Formula, Space group, Case, Method, Remark, Result
K6Si2O7, "P2_1/c, no. 14", Al on the Si site (AlSi), r2SCAN with HSE06 band edges, further charges may be stable, (-/0) CTL above the VBM 2.30 eV; (-/0) CTL below the CBM 2.95 eV
InCuAgSc, "F-43m, no. 216", (001)-plane biaxial strain: -2%, DFT (LDA), -, density of states within about 0.2 eV of the Fermi energy 0.390 states/eV per atom; mean carrier speed at the Fermi energy 5.844 10⁵ m/s
Ga4Mn2Ti, "I4/mmm, no. 139", -, DFT-r2SCAN, -, real part ε1 of the complex permittivity for 633 nm light 7.3; imaginary dielectric function ε2(633 nm) 19
ordered Rb0.5Na0.5NH2, "Pnma, no. 62", -, r2SCAN+rVV10, -, absolute value of eQV_zz/h at the sodium nucleus 2.23 MHz; highest Na NQR frequency 1.12 MHz
Rh3Mn2Si, "Cmmm, no. 65", -, r2SCAN + SOC, -, magnetocrystalline anisotropy K 0.25 MJ/m³; magnetic hardness parameter √(K/(μ₀M_s²)) 0.42; theoretical maximum energy product 329 kJ/m³; spin part of the magnetisation 1.34 T
CaAl2SiN4, Pmn21, -, DFT-r2SCAN, -, electron effective mass for density of states calculations 0.43 m0; NC (300 K) 7e+18 per cm³; energy of the next conduction band above the lowest one 0.95 eV; hole mass 5.2 m0; density-of-states mass md* for holes 7.4 m0; valence band effective density of states Nv at 300 K 5.1e+20 per cm³
InGa3O6, P-1, at 300 K, DFT-r2SCAN, -, frequency below which phonons contribute 50% of κL 63 cm⁻¹; frequency below which phonons contribute 90% of κL 179 cm⁻¹
Fe0.25Ni0.75Si, P213, random alloy, DFT-r2SCAN, -, volume per atom 10.9 Å^3/atom